Task: estimate the HSE result for a N(Sb) center in half-Heusler TaRuSb.
Answer: (3-/4-) defect level above the top of the valence band 1.14 eV and (3-/4-) defect level below the bottom of the conduction band 0.16 eV

Q: What does r2SCAN+rVV10 give for HfS2(0001) [P-3m1] deposited on Bi2GeTe4(0001) [R-3m]?
A: The work of separation is 0.23 J m-2, the smallest cross-interface atomic separation is 3.60 Å and the interface dipole is 0.13 eV.

Q: What does r²SCAN give for SrIrZn2Ga (space group P4/mmm)?
A: The g(E_F) is 0.36 per eV per atom.

Task: estimate the r²SCAN result for orthorhombic Bi1 C1 Ge1 La4 (space group Cmcm).
Answer: occupied Ge 4p band centre relative to E_F -1.64 eV, occupation n_2p per C atom 3.0, occupied C 2p band centre relative to E_F -2.13 eV, occupation n_6s per Bi atom 1.6, occupied Bi 6s band centre relative to E_F -11.09 eV and occupation n_6p per Bi atom 3.8

Q: What does HSE give for trigonal C2 Si1 Ti1 (space group P3m1)?
A: The average volume per atom is 11.5 Å3/atom.

Q: What does r2SCAN+rVV10 give for orthorhombic Br1 Hg1 Rb2 (space group Cmcm)?
A: The reflectance dip wavelength is 440 nm and the reflectance at the dip minimum is 5 %.

Task: estimate the r²SCAN result for a substitutionally disordered alloy of Zr0.875Cr0.125O2 (space group P21/c).
Answer: mixing energy per atom (ΔE_mix) 32.2 meV/atom, ΔH_mix/[x(1 − x)] 0.884 eV per shared site and theoretical density 5.70 g/cm3

Task: estimate the HSE result for monoclinic Na1 O2 Sb1 (space group C2/c).
Answer: calculated E_gap 2.33 eV

Task: estimate the r2SCAN + spin-orbit coupling result for conduction electrons in double perovskite Ba2DyNbO6.
Answer: Seebeck coefficient at 900 K and a carrier concentration of 1e+18 cm⁻³ -772 μV/K, Seebeck coefficient at 900 K and a carrier concentration of 1e+19 cm⁻³ -574 μV/K, Seebeck coefficient at 900 K and a carrier concentration of 1e+20 cm⁻³ -376 μV/K and Seebeck coefficient at 900 K and a carrier concentration of 1e+21 cm⁻³ -179 μV/K

Q: What does GGA-PBEsol give for monoclinic Cr1 P8 V1 (space group C2) (constrained to the TiCrP8 lattice)?
A: The density of states within about 0.2 eV of the Fermi energy is 0.335 states/eV per atom, the spin polarization P close to the Fermi level is -7.53 % and the highest spin magnetic moment among all atomic sites is 0.186 μ_B.

Experimentally, Al2O3 (R-3c) has a shear modulus of 145 GPa (α, sapphire, single crystal), a Young's modulus of 400 GPa (corundum), a Poisson's ratio of 0.26 (hexagonal, ceramic), a C11 of 496 GPa (α, single crystal), a C12 of 163 GPa (corundum, single crystal, adiabatic) and a C13 of 115 GPa (sapphire (corundum), 298 K).
Task: estimate the r²SCAN result for α-Al2O3 (space group R-3c).
Answer: isotropic shear modulus 165 GPa, isotropic Young's modulus 407 GPa, Poisson's ratio (polycrystalline average) 0.235, elastic constant C11 500 GPa, elastic constant C12 163 GPa and elastic constant C13 120 GPa

Task: estimate the r2SCAN+rVV10 result for C9H7N3 (space group P-1).
Answer: energy above the ground-state hull 297 meV/atom, cohesive energy E_c 5.16 eV/atom and theoretical density 1.36 g/cm3